DFT results

compound, symmetry, functional, result
monoclinic O₃₂RuSn₇W₈, "C2, monoclinic", r2SCAN, volume of the unit cell (96 atoms) 1313 Å³
trigonal AsBIn₂N₂, "P3m1, trigonal", PET-OMat-S (machine-learned potential), volume of the unit cell 193.1 Å³; number of formula units Z 2; volume per atom 16.09 Å³
orthorhombic PdSSe, "Pca2₁, orthorhombic", PBEsol, volume of the unit cell (Z = 4) 235.7 Å³; volume per atom 19.64 Å³
monoclinic AsGe, -, r2SCAN+D4, volume of the unit cell (Z = 12) 571.7 Å³
orthorhombic CaGaPt₂Sr, "Imm2, orthorhombic", r2SCAN, volume of the unit cell 224.3 Å³; number of formula units Z 2
tetragonal CoN₄Sc₆, "I4/mmm, tetragonal", r2SCAN, volume of the unit cell (Z = 2) 291.1 Å³
Cu2NiSn3, Cmmm, r2SCAN, volume of the unit cell (Z = 2) 219.0 Å³
tetragonal CoNiO₆Sb₂, "P4mm, tetragonal", SevenNet-0 (machine-learned potential), volume of the unit cell (Z = 1) 124.1 Å³
tetragonal IrO₄Rb₄, "I4/m, tetragonal", r2SCAN, volume of the unit cell 376.4 Å³; number of formula units Z 2; volume per atom 20.91 Å³
orthorhombic CoIrW, "Imma, orthorhombic", PBEsol, volume of the unit cell 161.1 Å³; number of formula units Z 4; volume per atom 13.42 Å³
Hf3MoN4, Imm2, LDA, volume of the unit cell 171.3 Å³; number of atoms in the cell 16
rhombohedral Au₃KNa₂PSb, "R3m, rhombohedral", HSE06, "volume of the unit cell (hexagonal axes, 24 atoms) 612.7 Å³"
tetragonal CaCoNiSi₂, "P4₂/mmc, tetragonal", r2SCAN, volume of the unit cell (Z = 2) 149.4 Å³
rhombohedral Bi₂CoNiSi₂, "R3m, rhombohedral", PBE, "volume of the unit cell (hexagonal axes, Z = 3) 341.1 Å³; volume per atom 18.95 Å³"
monoclinic Ba₂GaSe₄, "P2₁/c, monoclinic", PBEsol, volume of the unit cell (56 atoms) 1660 Å³
rhombohedral ordered Sn₀.₅Ge₀.₄Si₀.₁, "R3m, rhombohedral", PBE, volume of the unit cell (hexagonal axes) 907.3 Å³; number of atoms in the cell 30
hexagonal AlC₂W₃, "P6₃/mmc, hexagonal", PET-OMAD-S (machine-learned potential), volume of the unit cell (Z = 2) 146.1 Å³
zinc-blende PSc, -, r2SCAN+rVV10, volume of the unit cell 206.2 Å³; number of formula units Z 4
tetragonal BeBi₄CdGe₂, "I4̄, tetragonal", HSE06, volume of the unit cell (Z = 2) 498.9 Å³
trigonal F₃N, "P3̄, trigonal", rev-vdW-DF2, volume of the unit cell (8 atoms) 122.4 Å³
orthorhombic Ga₃LaZr, "Cmcm, orthorhombic", r2SCAN, volume of the unit cell (Z = 4) 438.2 Å³
tetragonal As₃RbZn₄, "P4/mmm, tetragonal", CHGNet 0.3.0+D3(BJ) (machine-learned potential), volume of the unit cell 172.2 Å³; number of atoms in the cell 8
B2 CoFe, Pm-3m, BEEF-vdW, volume of the unit cell 23.19 Å³; number of formula units Z 1; volume per atom 11.60 Å³
Ca3NbO5, P21/c, r2SCAN, volume of the unit cell (36 atoms) 471.6 Å³
orthorhombic Be₇N₆Si, "Pmm2, orthorhombic", r2SCAN, volume of the unit cell 100.8 Å³; number of atoms in the cell 14; volume per atom 7.200 Å³
orthorhombic Ni₂PbV, "Pmm2, orthorhombic", r2SCAN, volume of the unit cell (24 atoms) 393.1 Å³
tetragonal HfIr₂Sc, "P4/mmm, tetragonal", r2SCAN, volume of the unit cell 68.56 Å³; number of atoms in the cell 4
Mn12SiP3, P1, r2SCAN, volume of the unit cell 210.6 Å³; number of formula units Z 1
cubic GaMgZn, "F4̄3m, cubic", r2SCAN+rVV10, volume of the unit cell 222.4 Å³; number of formula units Z 4; volume per atom 18.53 Å³
cubic IrMoNbTi, "F4̄3m, cubic", PBEsol, volume of the unit cell 245.1 Å³; number of atoms in the cell 16
monoclinic CsNa₂Sc₃Se₆, "Cm, monoclinic", AM05, volume of the unit cell (24 atoms) 614.8 Å³
orthorhombic Cl₃LiZn, "Cmc2₁, orthorhombic", r2SCAN+rVV10, volume of the unit cell (20 atoms) 425.6 Å³